Calculated properties

* rhombohedral KFrBr2 (No. 166), on the lattice of FrKCl2: revPBE0+SOC computed energy gap 6.07 eV
* Fe2O2(TeO3) (P21/c): r2SCAN+U magnetization M 0.00 μB per atom
* triclinic Bi9Ba11O30 (No. 2): r2SCAN meta-GGA density of states at the Fermi level with spin-orbit coupling 0.13 per eV per atom
* orthorhombic Pd5Fe(010) (No. 65), 22.9 Å film: SOGGA magnetization M 0.83 μB per atom
* monoclinic TaCuO3 (No. 12): r2SCAN meta-GGA strongest infrared line wavenumber 796 cm-1, I_IR of the strongest band 1073 km/mol, total infrared absorption intensity 5637 km/mol, highest longitudinal-optic (LO) polar mode frequency 955 cm-1
* hexagonal sodium peroxide (NaO) (No. 194): HSE06@PBE computed energy gap 3.89 eV
* hexagonal Cu3WAs4 (No. 194): r2SCAN+rVV10 magnetization M 0.00 μB per atom
* tetragonal copper(I) vanadate (Cu3VO4) (No. 121): r2SCAN meta-GGA (remark: has imaginary modes) high-frequency dielectric constant 10.0, n 3.17, birefringence 0.085, sub-bandgap reflectance 0.271, optical polarizability 16.5 Å³ per formula unit, highest longitudinal-optic (LO) polar mode frequency 754 cm-1